Simulation summary

## BaIrGe3 [Fmm2]
GGA-PBEsol results
density of states within about 0.4 eV of the Fermi level: 0.396 states/eV per atom

## strontium rhodium copper antimonide (Sr₂RhCu₃Sb₄) [P-4m2, tetragonal]
r²SCAN results
states at Fermi level with spin-orbit coupling: 0.36 per eV per atom

## silver bismuth indium sulfide (AgBiIn₄S₈) [R3m, rhombohedral], at 300 kelvin
r²SCAN results
cubic forces at classical thermal displacements percent of harmonic: 20
four phonon percent of heat carrying phonons scattering: 12
tunnelling percent of conductivity: 13

## CdTe [F-43m], Cu migration by the interstitial mechanism, zinc-blende, charge +1
r²SCAN results
migration barrier (in all three dimensions): 0.43 eV